According to r2SCAN, tetragonal WB has a volume of the conventional unit cell (16 atoms) of 165.4 Å³.
At the r2SCAN level, β-SrGeP2O8 shows a volume of the conventional unit cell (Z = 2) of 292.9 Å³.